Computed values

Q: What does PET-OMat-S (machine-learned potential) give for BaSrMg4 in Imm2?
A: The unit cell volume is 417.5 Å³ and the number of formula units Z is 2.

Task: estimate the SevenNet-0 (machine-learned potential) result for MoWCr$_2$N$_4$ in P-6m2.
Answer: volume of the conventional unit cell 75.32 Å³, number of formula units Z 1 and volume per atom 9.415 Å³

Q: What does MACE-MPA-0 (machine-learned potential) give for Ni$_4$Nb$_4$Si$_3$Ge in I4mm?
A: The cell volume V is 335.1 Å³, the number of formula units Z is 2 and the volume per atom is 13.96 Å³.

Task: estimate the LDA result for Sn$_7$Ge$_3$Si$_2$ in P3m1.
Answer: unit-cell volume (12 atoms) 344.7 Å³